{"compound": "NaAuTe", "space_group": "Pnma", "method": "HSE06 with spin-orbit coupling", "minimum direct gap minus fundamental gap from HSE06 with spin-orbit coupling [eV]": 0.06, "Eg(HSE06) − Eg(HSE06+SOC) [eV]": 0.10}